Computed values

Calculations on LaAc3N4 (Cmmm) with r²SCAN yield a unit cell volume (16 atoms) of 329.0 Å³ and a volume per atom of 20.56 Å³.
With PET-OMat-S (machine-learned potential), we obtain for LuCrGe2 (Cmcm, no. 63) a unit cell volume (Z = 4) of 309.3 Å³.
With r²SCAN+rVV10, we obtain for GeS2 (Pmc21) a unit cell volume (Z = 2) of 138.1 Å³.
With r²SCAN, we obtain for TaNb3As2P2 (Cm, no. 8) a unit cell volume (16 atoms) of 267.2 Å³.
With GGA-PBEsol, we obtain for In5As2Sb3 (R3m) a unit cell volume (hexagonal axes) of 960.7 Å³, a number of formula units Z of 3 and a volume per atom of 32.02 Å³.
Calculations on In2GaSb3 (I-4m2) with PBEsol+D3 yield a unit cell volume of 387.8 Å³ and a number of atoms in the cell of 12.
Calculations on Y4MnGa12 (Im-3m, no. 229) with r²SCAN yield a unit cell volume of 631.0 Å³, a number of formula units Z of 2 and a volume per atom of 18.56 Å³.
With GGA-PBEsol, we obtain for VW3O8 (Pmmn) a unit cell volume of 257.4 Å³ and a number of atoms in the cell of 24.
Calculations on B6N5Sb (Cm, no. 8) with GFN1-xTB (tight binding) yield a unit cell volume of 188.1 Å³, a number of atoms in the cell of 24 and a volume per atom of 7.838 Å³.
With OFR2, we obtain for CrCo3 (Pm-3m, no. 221) a unit cell volume of 40.24 Å³ and a number of formula units Z of 1.
Calculations on TiV3O4 (P-4m2, no. 115) with r²SCAN yield a unit cell volume of 77.68 Å³ and a number of formula units Z of 1.
With r²SCAN, we obtain for cesium magnesium phosphate (CsMgPO4) (P21/c, no. 14) a unit cell volume of 478.5 Å³ and a number of formula units Z of 4.